First-principles data

Na6LiSc14As7S14 in R-3, (01-12) surface by r2SCAN meta-GGA → surface energy 0.80 J/m2
La3PdAg in P-1 by r2SCAN meta-GGA → mean Bader charge (La) 1.02 e, mean Bader charge (Pd) -1.67 e, mean Bader charge (Ag) -1.39 e
Cu3PSe4 in I-42m, electrons in the conduction band by r2SCAN+SOC (remark: The undoped crystal's own electrons and holes change the coefficient by 10 μV/K or more up to 10¹⁸ per cm³ at 300 K, up to 10¹⁹ at 600 K and up to 10²⁰ at 900 K, and the second set's often at heavier doping and lower temperature too. Those values hang on the gap, and on giving electrons and holes the same relaxation time. r2SCAN usually makes a gap too narrow. HSE06 gives these bands a gap of 0.89 eV) → Seebeck coefficient at 900 K (doping 1e+18 per cm³) -7 μV/K, Seebeck coefficient at 900 K (doping 1e+19 per cm³) -43 μV/K, Seebeck coefficient at 900 K (doping 1e+20 per cm³) -177 μV/K, Seebeck coefficient at 900 K (doping 1e+21 per cm³) -102 μV/K
Ca2TiSn2O8 in C2/m by r2SCAN meta-GGA → mean on site force constant (Ca) 128 N/m, mean on site force constant (Ti) 292 N/m, mean on site force constant (Sn) 429 N/m, mean on site force constant (O) 196 N/m
Hf2ZrGa in P4/mmm by r2SCAN meta-GGA → colour CIELAB (L*) 81, colour CIELAB (a*) 1, colour CIELAB (b*) 5, colour CIELAB (C*) 5
LaZn2Ga2 in I4/mmm by r2SCAN meta-GGA → bulk modulus 78 GPa
Cu19Sn16 in P1 by RPBE (remark: −0.54 eV and −0.75 eV on other faces) → adsorption energy of CO by RPBE -0.55 eV
Sr2Zn4Ga in P2_1/m by r2SCAN meta-GGA → field gradient Vzz (Ga) -3.17 ×10²¹ V/m², field gradient's asymmetry (Ga) 0.41, quadrupole coupling size (Ga) 13.1 MHz, highest NQR line (Ga) 6.74 MHz
Ca2AgIn in Fm-3m by r2SCAN meta-GGA → interband ε2 (0.5 eV) 71, interband ε2 (0.75 eV) 23, interband ε2 (1 eV) 8.4, interband ε2 (1.25 eV) 5.0, interband ε2 (1.5 eV) 4.0, interband ε2 (2 eV) 4.3
P42/mnm MoO2(100) on C2/c Ta2O5(100), fit 2 by r2SCAN+rVV10 → shortest distance across 2.04 Å, interface dipole 0.226 eV
Y4OsBr4 in C2/c by r2SCAN+rVV10 (remark: without LO-TO splitting) → highest zone-center phonon 221 cm-1
Ba2MgAs2 in Cmc2_1 by r2SCAN+rVV10 → bulk modulus 39 GPa
LaMn4Si2 in P4_2/mnm by r2SCAN meta-GGA → largest atomic moment 3.66 μB, magnetisation 0.00 T, size of the spin polarisation at Fermi level 0.00 %, lead of parallel spins over the best other order -198 meV per magnetic atom
Sc3SeS3 in Cc by r2SCAN, from the Fermi surface → mean plasma frequency 3.02 eV
W3FeB3 in Cmcm by r2SCAN meta-GGA → magnetisation 0.25 T, spin polarisation at Fermi level -18 %
Re6RuOs in P-6m2 by r2SCAN meta-GGA → reflectance at 58.4 nm by TDDFT 48.0 %, reflectance at 30.4 nm by TDDFT 0.38 %, depth of absorption at 58.4 nm by TDDFT 3.9 nm, depth of absorption at 30.4 nm by TDDFT 33.8 nm